We ran r2SCAN+U on Mg2NiO6Sb (space group P21/m, #11) and found that its other spins edge below the valence band top is 0.23 eV and its other spins edge above the conduction band bottom is 2.04 eV.

We ran r2SCAN+U on Ba2CuMgCr2F14 (space group C2/c) and found that its other spins edge below the valence band top is 1.51 eV and its other spins edge above the conduction band bottom is 2.52 eV.

We ran r2SCAN+U on CdO3V (space group Pnma, #62) and found that its other spins edge below the valence band top is 1.59 eV and its other spins edge above the conduction band bottom is 0.53 eV.

We ran r2SCAN+U+rVV10 on CsKVBr6 (space group Cm) and found that its other spins edge below the valence band top is 0.08 eV and its other spins edge above the conduction band bottom is 1.02 eV.

When F6MgRe (space group R-3, #148) is calculated with r²SCAN, the other spins edge below the valence band top is 3.87 eV and the other spins edge above the conduction band bottom is 1.62 eV.

We ran r2SCAN+rVV10 on C8H10MnN12 (space group P-1, #2) and found that its other spins edge below the valence band top is 1.21 eV and its other spins edge above the conduction band bottom is 0.16 eV.

When Na4NiTeO6 (space group P-1) is calculated with r2SCAN+U, the other spins edge below the valence band top is 0.49 eV and the other spins edge above the conduction band bottom is 0.07 eV.

When Sr2BiNiO6 (space group I4/m) is calculated with r2SCAN+U, the other spins edge below the valence band top is 0.64 eV and the other spins edge above the conduction band bottom is 0.66 eV.